Computed values

tetragonal CaSnTe2 (No. 123); r²SCAN+rVV10; unit cell volume 128.2 Å³; number of atoms in the cell 4; volume per atom 32.04 Å³
tetragonal AuCuAg2 (No. 123); MACE-MPA-0 (machine-learned potential); unit cell volume 66.33 Å³; number of formula units Z 1
monoclinic Bi2Hg3S2Cl8 (No. 12); HSEsol; unit cell volume 793.5 Å³; number of atoms in the cell 30
trigonal Cs3As5O9 (No. 157); DFT-PBEsol; unit cell volume (17 atoms) 377.0 Å³; volume per atom 22.18 Å³
triclinic Sr2Al2Si2PN5 (No. 1); r²SCAN+SOC; unit cell volume 165.3 Å³; number of atoms in the cell 12; volume per atom 13.78 Å³
LiNbO3-type ZnGeO3; PET-OMat-S+D3(BJ) (machine-learned potential); unit cell volume (hexagonal axes) 292.5 Å³; number of atoms in the cell 30
tetragonal Fe5Co3Ni2 (No. 123); EAM (force field) (remark: doubtful: it relaxed to a cell whose proportions differ from the given one's by over 8%); unit cell volume (Z = 1) 114.4 Å³
RbBe3FeF9 (P-6); DFT (r2SCAN); unit cell volume 192.5 Å³; number of atoms in the cell 14; volume per atom 13.75 Å³
monoclinic ZrO2 (No. 12); MACE-MPA-0 (machine-learned potential); unit cell volume (Z = 8) 369.8 Å³
trigonal La2Co3I (No. 164); DFT (r2SCAN); unit cell volume (Z = 1) 143.7 Å³
Pd5GaP (P4/mmm); SevenNet-0 (machine-learned potential); unit cell volume 106.7 Å³; number of atoms in the cell 7
Ga2PAs (Pmn21); r²SCAN+D3(BJ)-ATM; unit cell volume 169.7 Å³; number of atoms in the cell 8; volume per atom 21.22 Å³
hexagonal Ti2Sn (No. 194); DFT (r2SCAN); unit cell volume 109.2 Å³; number of formula units Z 2; volume per atom 18.20 Å³
monoclinic Sr2ZnCdO2Te2 (No. 8); DFT (r2SCAN); unit cell volume 400.1 Å³; number of formula units Z 2
rhombohedral Ti13Co8Al9 (No. 160); DFT-PBE; unit cell volume (hexagonal axes) 1289 Å³; number of atoms in the cell 90
tetragonal SnGe3Pb6 (No. 119); DFT (r2SCAN); unit cell volume 706.3 Å³; number of formula units Z 2